r2SCAN meta-GGA gives Mn₂Mo [#194] a mean Bader charge (Mo) of 0.13 e and a mean Bader charge (Mn) of -0.07 e.

r2SCAN meta-GGA predicts that the neutral carbon vacancy (V_C) in Y₂O₂CN₂ [#164] (C-rich) has a unrelaxed formation energy of 9.04 eV and a change of net moment of 2 μB.

DFT (PBEsol) gives Cd₃MgSeTe₃ [#25] (-1% uniaxial strain along [010]) an energy relative to the unstrained cell of 0.408 meV/atom and a uniaxial stress, positive in tension of -0.407 GPa.

DFT (PBEsol) predicts that BiPb₂Ba₄AsSb₂ [#6] has a lowest optical phonon at the zone centre (negative if imaginary) of 21.96 cm⁻¹.